Calculated properties

When tongbaite (trichromium dicarbide) is calculated with r2SCAN, the ⟨ε2^inter⟩ (800–2500 nm) is 39.
We ran r2SCAN on La₂Ru (Pnma, #62) and found that its ⟨ε2^inter⟩ (800–2500 nm) is 35.
When KPd₂Bi₂ (C2/m, #12) is calculated with r2SCAN+rVV10, the ⟨ε2^inter⟩ (800–2500 nm) is 19.
When HfTiRu (Imma, #74) is calculated with r2SCAN, the ⟨ε2^inter⟩ (800–2500 nm) is 51.
When BaZrBi₂ (R3̄m, #166) is calculated with r2SCAN+rVV10, the ⟨ε2^inter⟩ (800–2500 nm) is 19.
We ran r2SCAN on BaPt₄B (P6/mmm, #191) and found that its ⟨ε2^inter⟩ (800–2500 nm) is 32.
When SrMgAu₂Si₂ (P3̄m1, #164) is calculated with r2SCAN, the ⟨ε2^inter⟩ (800–2500 nm) is 22.
When Sc₂IrAl₈ (P4/mmm, #123) is calculated with r2SCAN, the ⟨ε2^inter⟩ (800–2500 nm) is 29.
We ran r2SCAN on LaMg2Ge2 (I4/mmm) and found that its ⟨ε2^inter⟩ (800–2500 nm) is 18.
We ran r2SCAN on GdAuIn (P-62m) and found that its ⟨ε2^inter⟩ (800–2500 nm) is 31.
We ran r2SCAN on La₂Pd₃Al₉ (Cmcm, #63) and found that its ⟨ε2^inter⟩ (800–2500 nm) is 31.
We ran r2SCAN on V₂Cr₂C₃ (C2/m, #12) and found that its ⟨ε2^inter⟩ (800–2500 nm) is 42.
We ran r2SCAN on DyAlGe (Cmcm) and found that its ⟨ε2^inter⟩ (800–2500 nm) is 24.
We ran r2SCAN on Zr5Ga2Bi2 (Cmce) and found that its ⟨ε2^inter⟩ (800–2500 nm) is 27.
We ran r2SCAN+rVV10 on Mg₅BiSb₂ (Immm, #71) and found that its ⟨ε2^inter⟩ (800–2500 nm) is 15.
When V4Mn3Co (Pmmm) is calculated with r2SCAN, the ⟨ε2^inter⟩ (800–2500 nm) is 38.
We ran r2SCAN on MgNiSi₂ (Cmcm, #63) and found that its ⟨ε2^inter⟩ (800–2500 nm) is 25.
When Zr3C2 (C2/m) is calculated with r2SCAN, the ⟨ε2^inter⟩ (800–2500 nm) is 20.
We ran r2SCAN on V₃AsN (Cmcm, #63) and found that its ⟨ε2^inter⟩ (800–2500 nm) is 42.
We ran r2SCAN on LaAgSn (P6̄m2, #187) and found that its ⟨ε2^inter⟩ (800–2500 nm) is 20.
When LaNiPt (P6̄m2, #187) is calculated with r2SCAN, the ⟨ε2^inter⟩ (800–2500 nm) is 28.
We ran r2SCAN on Sc4NiAg3 (P4/mmm) and found that its ⟨ε2^inter⟩ (800–2500 nm) is 13.
We ran r2SCAN on PdCu₅ (Amm2, #38) and found that its ⟨ε2^inter⟩ (800–2500 nm) is 23.
When D022 NbAl3 (I4/mmm) is calculated with r2SCAN, the ⟨ε2^inter⟩ (800–2500 nm) is 12.